Computed values

compound, symmetry, theory, result
GaMn3V2, P-3m1, DFT (r2SCAN), cell volume V 81.84 Å³; number of formula units Z 1
HfZrO4, P21, DFT-PBE, cell volume V (12 atoms) 142.5 Å³
Sn2AuEu, Cmcm, PBE+U, unit cell volume (32 atoms) 873.9 Å³
Mn2NiF6, P2/m, r2SCAN+U, unit cell volume (Z = 2) 221.2 Å³
D022 TiAl3, I4/mmm, DFT-PBEsol, volume of the unit cell 124.5 Å³; number of atoms in the cell 8
Al3Cu6Eu2Ba, C2/m, PET-OMat-S (machine-learned potential), cell volume V (Z = 2) 504.1 Å³
AlSc2YN4, Cmmm, DFT-PBE, volume of the unit cell (Z = 2) 185.2 Å³
Er5Co3B, P63/mcm, DFT-PBE, unit-cell volume 355.0 Å³; number of formula units Z 2
TaTi, Pm-3m, DFT-PBE, cell volume V 35.02 Å³; number of formula units Z 1; volume per atom 17.51 Å³
HfFeGe, Pnma, DFT (r2SCAN), conventional cell volume (Z = 4) 188.4 Å³
BaIn4GeSi2, P4/mmm, SevenNet-0 (machine-learned potential), cell volume 214.2 Å³; number of atoms in the cell 8
Nb3Si5As, C2, rev-vdW-DF2, volume of the conventional unit cell 272.3 Å³; number of formula units Z 2